Calculated properties

Crystal	Space group	Theory	Result
SnGa8Ag6	R-3, No. 148	r2SCAN meta-GGA	energy above hull (E_hull) 88 meV per atom; cohesive energy 2.80 eV per atom; DOS at the Fermi level 0.36 per eV per atom; band value of the electronic specific heat coefficient 12.9 mJ/(mol K²); density 7.98 g/cc; DFT+SOC formation energy 0.081 eV per atom
Cd2Ba5Sb5F	Cmcm, No. 63	r2SCAN+rVV10	energy above hull (E_hull) 0.0 meV per atom; cohesive energy 3.66 eV per atom; DOS at the Fermi level 0.05 per eV per atom; band value of the electronic specific heat coefficient 1.4 mJ/(mol K²); density 5.80 g/cc; DFT+SOC formation energy -1.456 eV per atom
Cu4RhMg	F-43m, No. 216	r2SCAN meta-GGA	energy above hull (E_hull) 72 meV per atom; cohesive energy 3.87 eV per atom; DOS at the Fermi level 0.42 per eV per atom; band value of the electronic specific heat coefficient 5.88 mJ/(mol K²); density 8.19 g/cc
BaNi3Si2	P63/mmc	r2SCAN meta-GGA	energy above hull (E_hull) 41 meV per atom; cohesive energy 4.72 eV per atom; DOS at the Fermi level 0.59 per eV per atom; band value of the electronic specific heat coefficient 8.28 mJ/(mol K²); density 6.09 g/cc